First-principles data

1. Fe8Ni2Ge [C2/m, No. 12]: r²SCAN volume 12 Å³ per atom
2. CsNaZn2Br6 [C2/c, No. 15]: r2SCAN+rVV10 field gradient Vzz (Cs) 2.67 ×10²¹ V/m², field gradient's asymmetry (Cs) 0.49, quadrupole coupling size (Cs) 0.222 MHz, highest NQR line (Cs) 0.046 MHz, field gradient Vzz (Na) -0.42 ×10²¹ V/m², field gradient's asymmetry (Na) 0.62
3. Ir5LiAl4 [P4/mmm, No. 123]: PET-MAD-S 1.6 (machine-learned potential) formation energy -0.9 eV per atom
4. terbium(III) oxide (Tb2O3) [Ia-3, No. 206]: r2SCAN shifted to the HSE06 gap (remark: 4f levels left out) refractive index at long wavelengths 1.91, electronic permittivity 3.65, refractive index at 589 nm 1.94, Abbe number 43, onset of direct absorption at 1 per μm 5.48 eV, calculated onset above band gap 0.05 eV [experiment: refractive index 1.964 (at 589 nm), electronic permittivity 4.5 (cubic C-type)]
5. LiBaP [P6_3/mmc, No. 194], F(i)[0], 24-atom supercell: optPBE-vdW (remark: doubtful: the moment doesn't fit the electron count, so bands are partly filled on this k-mesh) net spin moment of the cell 0.632 μB, largest spin moment on one atom 0.082 μB
6. SrNb(PO4)2 [C2/m, No. 12]: r²SCAN net magnetic moment 0.0 μB per atom
7. Eu4MgTi3O12 [P-1, No. 2]: r²SCAN field gradient Vzz (Mg) 0.28 ×10²¹ V/m², field gradient's asymmetry (Mg) 0.77, quadrupole coupling size (Mg) 1.37 MHz, highest NQR line (Mg) 0.375 MHz
8. Y2Au/H-terminated diamond(001) interface: r²SCAN interface energy 1.22 J/m²
9. AgSbH2Cl8 [C2/m, No. 12]: r2SCAN+rVV10 band centre from the valence band top (filled shells, H 1s) -6.02 eV, electrons per atom (filled shells, Cl 3p) 5.4, band centre from the valence band top (filled shells, Cl 3p) -2.82 eV
10. ScCu2Zn [Fm-3m, No. 225]: OFR2 density of states within about 0.4 eV of the Fermi level 0.539 states/eV per atom
11. SrCaFeN2 [C2/m, No. 12], uniaxially strained by -0.75% along [100]: HSE calculated smallest direct gap 2.227 eV, largest spin moment on one atom 3.220 μB, energy relative to the unstrained cell 0.153 meV/atom, uniaxial stress, positive in tension -0.309 GPa
12. FeInO2Cl2 [Pmm2, No. 25]: r2SCAN+U+rVV10 exfoliation energy 14.5 meV/Å², exfoliation energy 32 meV/atom, layer step in vacuum level 0.60 eV, layer thickness between outermost nuclei 5.45 Å